Calculated properties

We ran HSE06 on a neutral missing Ag atom (next to 3 S and 1 Se) in Ag2TeS2Se in Cc (48 atoms/cell) and found that its computed widest gap in the density of states around EF is 2.116 eV and its computed electronic gap between occupied and empty levels is 0.000 eV. When Pb2Hf2ZrO8 in C2/m is calculated with MGGAC (remark: doubtful), the me* is 1.04 m₀. We ran r2SCAN on ZnInON in Pca2_1 and found that its electron effective mass along the c axis is 0.084 m₀, its effective mass of electrons along the crystallographic a axis is 0.092 m₀ and its electron effective mass along b is 0.11 m₀. We ran revPBE+D3 on Ti2GaN MAX phase and found that its elastic constant C33 is 324 GPa, its elastic constant C44 is 143 GPa and its elastic constant C66 is 125 GPa. We ran r²SCAN+rVV10 shifted to the HSE06 gap on C9H9Cl2NO in P-1 and found that its refractive index for 589 nm light polarised at an angle of 43° to the a-axis is 1.60, its n(589 nm) at 23° from the b axis is 1.77 and its refractive index n for 589 nm light polarised at 9° to the c axis is 1.97. When ZrVSn in P4/nmm is calculated with r²SCAN with spin–orbit coupling, the mL(V) with spins along the c direction is -0.032 μ_B and the mL(V) with spins along the a direction is -0.032 μ_B. We ran PBEsol on Pt3Ni4 in R3 and found that its volume per atom is 12.6 Å^3/atom. When Tl5Te2Br in I4/mcm is calculated with r²SCAN+rVV10, the energy above the convex hull is 0.0 meV per atom, the cohesive energy of the solid is 2.79 eV/atom, the mass per unit volume is 8.59 g/cm^3 and the E_form (SOC) is -0.438 eV/atom. Experimentally, it has a formation enthalpy of -344.5 kJ/mol (298 K, EMF). When AcMnAsO6 in P312 is calculated with r²SCAN+U, the mean combined spin moment of each Mn atom and the polarization it induces is 3 μ_B. We ran r2SCAN on LaCuZn3 in Cmcm and found that its real part of the dielectric constant at a wavelength of 633 nm is -9.7 and its imaginary part of the relative permittivity at 633 nm is 16. When silver tellurite in P2_1/c is calculated with r²SCAN+rVV10, the mass per unit volume is 7.37 g/cm^3, the decomposition energy (negative if stable) is 41 meV per atom and the cohesive energy of the solid is 3.57 eV/atom. When a tetragonal YSi2(101)/Sc2O2S(0001) stack is calculated with r²SCAN+rVV10 (remark: this method failed a lab check: work of separation), the separation work is 0.85 J/m^2. We ran r²SCAN+rVV10 on amorphous SiAlOxNy (Si:Al = 66:34, O:N = 35:65) (remark: a learned potential made the glass) and found that its mass density ρm is 3.008 g/cm^3, its elastic modulus (E) is 202.657 GPa, its ⟨CN_cation⟩ is 4.103, its bond length (mean) is 1.766 Å and its E_form is -1.753 eV/atom. We ran r²SCAN+U on CoP2O7 in P2_1/c and found that its computed bandgap is 1.17 eV. We ran HSE06 on P3O6F3 in R3m and found that its computed min. direct gap is 7.80 eV. We ran HSE06 with spin–orbit coupling on the AlxGa1−xN (x = 0.6875)/AlxGa1−xN (x = 0.5625) heterojunction grown on AlN(0001) (remark: this method failed a lab check: barrier for holes) and found that its valence band offset Ev(Al0.6875Ga0.3125N) − Ev(Al0.5625Ga0.4375N) is -0.0694 eV. When elpasolite Cs2NaTmCl6 is calculated with HSE06 (remark: 4f levels left out), the computed min. direct gap is 6.79 eV and the computed energy gap including spin-orbit interaction is 6.69 eV. We ran r²SCAN+rVV10 on MnTaS4 in C2/m and found that its computed energy gap including spin-orbit interaction is 0.00 eV. We ran r²SCAN with HSE06 band edges on Pr vacancy in PrInO3 in Pnma and found that its 300 K emission peak width (FWHM) for capture of a CBM electron by the -2 charge state is 0.60 eV. We ran r²SCAN+rVV10 on Cs2TlSb2Cl9 in P-3m1 and found that its computed min. direct gap is 2.50 eV and its computed energy gap including spin-orbit interaction is 2.21 eV. When MgPtTeO6 in P4_2nm is calculated with r2SCAN, the me* (DOS) is 0.60 m₀, the effective density of states for electrons at T = 300 K is 1.2e+19 cm⁻³, the energy separation between the two lowest conduction bands is 0.32 eV, the effective hole mass is 4.1 m₀, the hole DOS effective mass is 4.3 m₀ and the Nv at 300 K is 2.2e+20 cm⁻³. When Cu5Zn in C2/m is calculated with r2SCAN, the elastic constant C44 is 86.9 GPa, the elastic constant C55 is 47.7 GPa, the elastic constant C66 is 85.6 GPa, the elastic constant C15 is 30.5 GPa, the elastic constant C25 is 0.5 GPa and the elastic constant C35 is -30.3 GPa. When Co3FeS8 in R-3 is calculated with r2SCAN, the EFG Vzz (Co) is -2.14 ×10²¹ V/m², the asymmetry parameter of the electric field gradient at Co is 0.15, the absolute value of the nuclear quadrupole coupling constant of cobalt is 21.7 MHz, the highest nuclear quadrupole resonance frequency of cobalt is 4.64 MHz, the EFG Vzz (Fe) is -1.84 ×10²¹ V/m² and the asymmetry parameter of the electric field gradient at Fe is 0.00. When BaSrNiCu in R3m is calculated with r²SCAN+rVV10, the absolute value of the nuclear quadrupole coupling constant of strontium is 12.2 MHz, the highest nuclear quadrupole resonance frequency of strontium is 2.04 MHz, the EFG Vzz (Ni) is 3.51 ×10²¹ V/m², the asymmetry parameter of the electric field gradient at Ni is 0.00, the absolute value of the nuclear quadrupole coupling constant of nickel is 13.7 MHz and the highest nuclear quadrupole resonance frequency of nickel is 6.87 MHz. We ran HSE06 on Ta3Pt in Pm-3n and found that its D(E) averaged from about 0.2 eV below to about 0.2 eV above EF is 0.914 states/eV per atom, its Hill-averaged shear modulus GH is 116.5 GPa, its aggregate Young's modulus Y (VRH) is 301.6 GPa, its elastic constant C11 is 477.7 GPa, its elastic constant C12 is 126.7 GPa and its elastic constant C44 is 88.11 GPa. We ran PBEsol+D3(BJ) on SrLi2SiTe4 in I-42m (+2.4% biaxial strain in the (001) plane) (remark: without LO-TO splitting) and found that its highest-frequency Γ mode without LO–TO splitting is 354 cm⁻¹. When MgAs2 in P2_1/c is calculated with r²SCAN+rVV10, the heat of formation is -0.37 eV/atom. We ran r²SCAN+rVV10 with HSE06 band edges on the WTe2/SnSe vdW heterojunction and found that its conduction band offset Ec(WTe2) − Ec(SnSe) is -0.430 eV. We ran r²SCAN+D3(BJ) on Ca2Bi2O7 in C2/m (at the lattice parameters of Ca2V2O7) and found that its frequency of the lowest Γ-point optical mode (negative values denote imaginary frequencies) is -109.1 cm⁻¹. When P substituting for O (site 3 of 4) in YInO3 in P63cm (1 in 18) is calculated with LDA (remark: doubtful: it includes the strain energy of another functional's geometry), the ΔE_sub is 7.77 eV. When NbAu4 in I4/mmm is calculated with r2SCAN, the bulk modulus B0 is 162 GPa. We ran r²SCAN with spin–orbit coupling on ScInSe3 in Cmc2_1 (remark: The undoped crystal's own electrons and holes change the coefficient by 10 μV/K or more up to 10¹⁹ per cm³ at 900 K, and the second set's often at heavier doping and lower temperature too. Those values hang on the gap, and on giving electrons and holes the same relaxation time. r2SCAN usually makes a gap too narrow. HSE06 gives these bands a gap of 1.29 eV) and found that its S (undoped, τ ∝ 1/DOS, 600 K) is 62 μV/K and its S (undoped, τ ∝ 1/DOS, 900 K) is -70 μV/K.